First-principles data

At the r2SCAN level, W2Ta5 [R-3m] shows an average volume of tantalum atoms by Bader partitioning of 16.3 Å^3 and an average volume of tungsten atoms by Bader partitioning of 19.8 Å^3.
At the r2SCAN+rVV10 shifted to the HSE06 gap level, C5H2Cl2N4 [P2_12_12_1] shows a long-wavelength refractive index of 1.83, an optical dielectric constant of 3.33, a refractive index n (λ = 589 nm) of 1.88, a birefringence Δn at long wavelengths of 0.270, a 589 nm birefringence of 0.290 and a V-number of 21.
At the r2SCAN level, Sr4GeN4 [P21/c] (at 300 K) shows a lattice thermal conductivity along the a axis within a single 100 nm grain of 1.8 W/m·K, a κ_L along b in a single 100 nm grain of 1.3 W/m·K and a phonon thermal conductivity in the c direction inside one 100 nm grain of 1.3 W/m·K.
According to r2SCAN, Ti4NbAl3 [P4/mmm] has an E_f of -0.36 eV atom⁻¹.
At the r2SCAN level, GaScO3 [P6_3cm] shows an occupation n_3d per Sc atom of 1.1, an occupied Sc 3d band centre relative to the VBM of -2.15 eV, an occupation n_4s per Ga atom of 0.5, an occupied Ga 4s band centre relative to the VBM of -5.65 eV, an occupation n_4p per Ga atom of 0.7 and an occupied Ga 4p band centre relative to the VBM of -3.57 eV.
At the r2SCAN level, Au5Pd6Zr [Cmmm] shows a N(E_F) including spin-orbit coupling of 0.35 per eV per atom.
At the r2SCAN level, Hg3Ag4KF12 [Im-3] shows an E_f of -1.52 eV atom⁻¹.
According to r2SCAN+rVV10, HfSe2Br2 [C2/m] has a K_0 of 25 GPa.
At the PBEsol level, GaHf2C [R3m] (at a pressure of 4 GPa) shows an atomic volume of 15.5 Å^3/atom.
According to r2SCAN, MnNiIr6 [P4/mmm] has a real part of the dielectric function at 633 nm of -12 and a dielectric loss factor ε″ at 633 nm wavelength of 43.
According to HSE06, Ga2Al2PAs3 [Pmm2] has a computed minimum direct energy gap of 2.042 eV.
According to r2SCAN, SnRhNiTi [I-4m2] has an occupation n_3d per Ti atom of 2.9, a normalized first moment of the occupied Ti 3d projected density of states about E_F of -2.36 eV, an occupation n_3d per Ni atom of 8.9, a normalized first moment of the occupied Ni 3d projected density of states about E_F of -2.34 eV, an occupation n_4d per Rh atom of 8.4 and a normalized first moment of the occupied Rh 4d projected density of states about E_F of -3.18 eV.
According to r2SCAN, SnMg30CaO32 [P4/mmm] has an atomic volume of 9.7 Å^3/atom.
According to r2SCAN+DMFT at 600 K with J = 0.4 eV and a fixed double counting, marcasite-type cobalt ditelluride (j: 0.4, double counting: fixed, bands: r2scan, kelvin: 600) has a proportion of states on the magnetic ions at the poorer edge of the DMFT band gap, defined as 0 if the gap is absent or set by a broad band of 0.00 %.
According to r2SCAN, the (111) surface of BaZn13 [Fm-3c] (ending in half a plane of Ba over 3 Zn) has an E_vac − E_F of 3.36 eV.
At the r2SCAN+rVV10 level, K2B4O7 [P-1] shows a computed E_g (direct) of 5.51 eV.